Calculated properties

La6SnP2Te3 in C2/m
functional: r2SCAN+rVV10
absorption of a small sphere in water (400 to 700 nm): 11 μm²/μm³
absorption of a small sphere in water (700 to 1350 nm): 10 μm²/μm³

La3CoGa3Ge2 in P-62m, hexagonal
functional: r2SCAN
volume: 22.1 Å³/atom

C14H8Cl2 in P-1, triclinic
functional: r2SCAN+rVV10
energy above hull: 172 meV/atom
cohesive energy: 5.40 eV/atom
density: 1.64 g/cm³

Mg2MoO4 in C2/c, monoclinic
functional: PBEsol
largest spin moment on one atom: 1.559 μB

Pt3AgB in C2/m, monoclinic
functional: r2SCAN
states at the Fermi level per eV per atom of its element (Pt 5d): 0.35
states at the Fermi level per eV per atom of its element (Ag 4d): 0.055
states at the Fermi level per eV per atom of its element (B 2p): 0.16

P63/mmc Hf(0001) on P4/mbm Mo3B2(110)
functional: r2SCAN+rVV10
work of separation: 6.13 J/m²
shortest distance across: 2.46 Å
contact potential: -0.49 eV

Ga2B3 in C2/m, monoclinic
functional: r2SCAN
volume: 11.8 Å³/atom

Ni3S in Cmcm, orthorhombic, +1.5% biaxial strain in the (001) plane
functional: r2SCAN
density of states within about 0.2 eV of the Fermi level: 0.874 states/eV per atom
energy relative to the unstrained cell: 3.267 meV/atom
mean in-plane stress, positive in tension: 2.912 GPa